| crystal | symmetry | method | result |
|---|---|---|---|
| La6Sb3Te2Se | No. 12 | r²SCAN+rVV10 | mean atoms-in-molecules (AIM) basin volume for La 24.5 Å³; mean atoms-in-molecules (AIM) basin volume for Sb 43.7 Å³; mean atoms-in-molecules (AIM) basin volume for Te 42.9 Å³; mean atoms-in-molecules (AIM) basin volume for Se 36.5 Å³ |
| K4TlNp3Se8 | R-3m | r²SCAN+rVV10 | mean atoms-in-molecules (AIM) basin volume for K 21.7 Å³; mean atoms-in-molecules (AIM) basin volume for Tl 26.4 Å³; mean atoms-in-molecules (AIM) basin volume for Np 21.9 Å³; mean atoms-in-molecules (AIM) basin volume for Se 38.0 Å³ |
| Sc(NO3)3·5H2O | No. 2 | r²SCAN+rVV10 | mean atoms-in-molecules (AIM) basin volume for Sc 8.2 Å³; mean atoms-in-molecules (AIM) basin volume for N 5.5 Å³; mean atoms-in-molecules (AIM) basin volume for H 1.7 Å³; mean atoms-in-molecules (AIM) basin volume for O 15.8 Å³ |
| C7H12AgBrN2O7S | No. 2 | r²SCAN+rVV10 | mean atoms-in-molecules (AIM) basin volume for Ag 25.3 Å³; mean atoms-in-molecules (AIM) basin volume for C 8.9 Å³; mean atoms-in-molecules (AIM) basin volume for O 16.8 Å³; mean atoms-in-molecules (AIM) basin volume for N 15.9 Å³; mean atoms-in-molecules (AIM) basin volume for H 3.2 Å³; mean atoms-in-molecules (AIM) basin volume for S 5.0 Å³ |
| Fe2CoIr5 | I4/mmm | r2SCAN meta-GGA | mean atoms-in-molecules (AIM) basin volume for Fe 9.2 Å³; mean atoms-in-molecules (AIM) basin volume for Co 10.1 Å³; mean atoms-in-molecules (AIM) basin volume for Ir 15.8 Å³ |
| Ba3Bi2CdO9 | P-3m1 | r2SCAN meta-GGA | mean atoms-in-molecules (AIM) basin volume for Ba 23.6 Å³; mean atoms-in-molecules (AIM) basin volume for Bi 12.2 Å³; mean atoms-in-molecules (AIM) basin volume for Cd 12.8 Å³; mean atoms-in-molecules (AIM) basin volume for O 14.1 Å³ |
| NiPd2Pt2 | No. 166 | r2SCAN meta-GGA | mean atoms-in-molecules (AIM) basin volume for Ni 10.3 Å³; mean atoms-in-molecules (AIM) basin volume for Pd 14.7 Å³; mean atoms-in-molecules (AIM) basin volume for Pt 16.2 Å³ |
| ZrCuAuAl | No. 186 | r2SCAN meta-GGA | mean atoms-in-molecules (AIM) basin volume for Zr 14.3 Å³; mean atoms-in-molecules (AIM) basin volume for Cu 16.6 Å³; mean atoms-in-molecules (AIM) basin volume for Au 26.4 Å³; mean atoms-in-molecules (AIM) basin volume for Al 10.4 Å³ |
| ZrFeNiSi2 | No. 119 | r2SCAN meta-GGA | mean atoms-in-molecules (AIM) basin volume for Zr 13.7 Å³; mean atoms-in-molecules (AIM) basin volume for Fe 12.8 Å³; mean atoms-in-molecules (AIM) basin volume for Ni 13.0 Å³; mean atoms-in-molecules (AIM) basin volume for Si 14.5 Å³ |
| Ni5Au3 | No. 65 | r2SCAN meta-GGA | mean atoms-in-molecules (AIM) basin volume for Ni 10.9 Å³; mean atoms-in-molecules (AIM) basin volume for Au 17.0 Å³ |
| Ba4Bi3F17 | No. 1 | r2SCAN meta-GGA | mean atoms-in-molecules (AIM) basin volume for Ba 22.9 Å³; mean atoms-in-molecules (AIM) basin volume for Bi 15.7 Å³; mean atoms-in-molecules (AIM) basin volume for F 14.1 Å³ |
| PdScTeO6 | No. 102 | r2SCAN meta-GGA | mean atoms-in-molecules (AIM) basin volume for Pd 12.5 Å³; mean atoms-in-molecules (AIM) basin volume for Sc 8.3 Å³; mean atoms-in-molecules (AIM) basin volume for Te 8.7 Å³; mean atoms-in-molecules (AIM) basin volume for O 12.6 Å³ |